Computed values

We ran r2SCAN (on a learned potential's structures, which DFT didn't relax again where its forces were small, with any size correction from that potential's own relaxations) on PrMg3 (space group Fm-3m) and found that its Em (H_i, 3D) is 0.43 eV.